Calculated properties

C14H15N3O (P21) by r²SCAN+rVV10 → me* (7° from [100]) 0.96 m_0, me* at 7° from the ab-plane normal 1.3 m_0, electron effective mass me* along the b direction 27 m_0
RaGdCuO2(BO3) (P4bm) by r²SCAN shifted to the HSE06 gap → refractive index perpendicular to the c axis at 589 nm 2.27, index of refraction along c at a wavelength of 589 nm 1.89
NbS2Br2 (C2/m), at 300 K by r²SCAN+rVV10 → median vg (heat carriers, highest-κ direction) 2.3 km/s, median τph (heat carriers, highest-κ direction) 17 ps
Fm3̄m CdO(100)/P4₂/mnm SnO₂(100), coincidence cell 2 by r²SCAN+rVV10 → work of interfacial separation 0.705 J m-2, shortest interfacial contact distance 2.05 Å, interfacial dipole -2.21 eV
Pt₅InSi (P4/mmm) by r2SCAN meta-GGA → lightness (L*) 81, CIELAB a* 1, b* coordinate in CIELAB colour space -1, C* 1
barytocalcite barium calcium carbonate by r2SCAN meta-GGA → formation energy relative to the convex hull 0.0 meV/atom, atomisation energy per atom 6.08 eV per atom, mass density 3.70 g/cm³ [expt.: density = 3.66 g/cm³ (barytocalcite, measured specific gravity, natural mineral)]
La₆Ir₃O (Cmc2₁) by r2SCAN meta-GGA → Vzz at the O nucleus -0.35 ×10²¹ V/m², O quadrupolar asymmetry parameter ηQ 0.31, magnitude of the O quadrupole coupling constant 0.219 MHz, highest O NQR frequency 0.064 MHz
AgCu(SO₄)₂ (R3̄) by r2SCAN meta-GGA → m*_DOS (electrons) 5.0 m_0, conduction band effective density of states Nc at room temperature 2.8e+20 cm^-3, energy separation to the next conduction band of the same spin 0.06 eV, ΔE from CBM to opposite-spin CBM 3.65 eV, effective mass of holes 4.3 m_0, valence band DOS mass 7.3 m_0
Sc₄Co₂PdZn (R3̄m) by r2SCAN meta-GGA → formation energy per atom -0.46 eV per atom
Ga₆BAs₇ (R3m) by revPBE0 → calculated smallest valence-to-conduction band gap at the same k-point 1.243 eV
SrAlF₅ (strontium aluminum fluoride) (P2₁/c) by r2SCAN meta-GGA → formation energy relative to the convex hull 0.0 meV/atom, atomisation energy per atom 5.45 eV per atom, mass density 3.93 g/cm³
perovskite TlCrO₃, start: r²SCAN+U by spin-polarised G₀W₀@r²SCAN+U → G0W0 quasiparticle energy of the lowest unoccupied d level measured from EC (r2SCAN+U start) 2.48 eV
Na₂BaP₂ (I4/mmm) by MN15 → calculated smallest valence-to-conduction band gap at the same k-point 2.184 eV
Mg₁₄MnFeO₁₆ (P4/mmm) by r²SCAN+U shifted to the HSE06 gap → absorption threshold for vertical transitions at α = 1 μm⁻¹ 5.06 eV, calculated absorption onset relative to the band gap 1.35 eV, absorption threshold for vertical transitions at α = 10 μm⁻¹ 5.79 eV, direct optical absorption coefficient α at λ = 589 nm 0.00 per μm, theoretical maximum power conversion efficiency of a 0.5 μm thick solar cell from direct absorption 0.0 %
Y₃Ag₄Sn₄ (Immm) by r2SCAN meta-GGA → N(EF) with SOC 0.21 per eV per atom
RbAlSe₂ (Fddd), at 300 K by r²SCAN+rVV10 → median vg (heat carriers, highest-κ direction) 2.1 km/s, median τph (heat carriers, highest-κ direction) 1.9 ps
Li₅V(PO₄)₂F₂ (P2₁/c) by r²SCAN+U → G-modulus 46.7 GPa, elastic modulus 118 GPa, Poisson ratio 0.27, mass density 2.94 g/cm³, bulk modulus of elasticity 83.8 GPa, AU 0.32
LiBr₃ (R3̄m) by r²SCAN+rVV10 → atomisation energy per atom 2.35 eV per atom, mass density 3.71 g/cm³
Nb3Rh (Pm-3n), (100) surface, ending in half a plane of Nb over Nb2Rh by r2SCAN meta-GGA → surface energy averaged over both terminations 2.68 J m-2, azimuthally averaged mean surface stress (tensile > 0) 2.9 N/m
HfZrNb14 (Cmmm) by r2SCAN meta-GGA → Bader volume averaged over Hf sites 17.1 Å3, Bader volume averaged over Zr sites 16.1 Å3, Bader volume averaged over Nb sites 18.8 Å3
Pb2AlNbO6 (Fm-3m) by MACE-MPA-0 (machine-learned potential) → bulk modulus K 160 GPa
NaBS2O8 (P2/c), F on O's site, site 4g at 0.16 0.15 0.99 by r²SCAN with HSE06 band edges → trap level Et − Ev (−/0) 4.67 eV, trap depth Ec − Et (−/0) 3.57 eV
Li₄Sr₃Si₂N₆ (C2/m), (001) face, outermost layer half a layer of Sr, subsurface 2 Li by r2SCAN meta-GGA → depth of empty surface states below the conduction band minimum 1.67 eV, tensile surface stress τ averaged over in-plane directions 1.5 N/m
SrVS₃ (Pm3̄m), on the lattice of SrSiS3 by r2SCAN meta-GGA → elastic modulus C44 38.89 GPa, maximum spin magnetic moment on a single atom 1.145 μB, Poisson's ratio νH in the Hill approximation 0.404
Sc₂SbSe (Pnma), Mo(Sb), 1 in 8 by r2SCAN meta-GGA → lattice parameter a 6.867 Å, length of lattice vector b 3.988 Å, unit cell dimension c 13.58 Å, average distance from the dopant site to its 7 nearest neighbors 2.791 Å, relative change in volume per atom -0.689 %
KCu4AsS4 (P21), interstitial H by r²SCAN with HSE06 band edges → trap level Et − Ev (−/+) 1.12 eV, trap depth Ec − Et (−/+) 1.13 eV
Y₆AsTe₃Se₂ (C2/m) by r²SCAN+rVV10 → N(EF) with SOC 0.36 per eV per atom
Na₆ZnS₄ (P6₃mc) by r2SCAN meta-GGA → volume per atom 21.4 Å³/atom
RhPd₁₂Cu₃ (P4/mmm) by r2SCAN meta-GGA → Vzz at the Rh nucleus -1.54 ×10²¹ V/m², Rh quadrupolar asymmetry parameter ηQ 0.00
corundum alumina, aluminum-vacancy-assisted migration of aluminum-site zinc, -4 charge state by RPA+ on r²SCAN's orbitals (remark: The guest and the vacancy have formal charges of one sign, so they may repel, and be kept together only by the definition; this method missed its lab check) → activation energy for migration along [1 2 1̄] 2.52 eV
β-Zn3(PO4)2 (P21/c) by HSE06 hybrid DFT → calculated bandgap 5.51 eV
BaLa₂Te₃ (P3̄m1) by r²SCAN+rVV10 → unscreened free-electron (Drude) plasma energy 2.81 eV, lowest principal unscreened plasma frequency 2.03 eV, energy of the lowest plasmon mode 1.49 eV, width of the transparent region above the plasmon frequency 0.00 eV, solar absorptance of an opaque sample 63 %, VLT (10 nm film) 77 %